First-principles data

At the r2SCAN level, NaLi<sub>3</sub>TiS<sub>4</sub> [P-43m, no. 215] shows a cell volume of 205.2 Å³ and a number of formula units Z of 1.
At the r2SCAN level, Rh<sub>2</sub>AlSi<sub>2</sub> [P-3m1, no. 164] shows a unit cell volume (5 atoms) of 71.75 Å³ and a volume per atom of 14.35 Å³.
According to r2SCAN, HfTaN<sub>2</sub> [P-6m2, no. 187] has a volume of the unit cell (Z = 1) of 44.20 Å³.
According to GAM, hexagonal Pm<sub>2</sub>O<sub>3</sub> has a volume of the unit cell of 78.08 Å³, a number of formula units Z of 1 and a volume per atom of 15.62 Å³.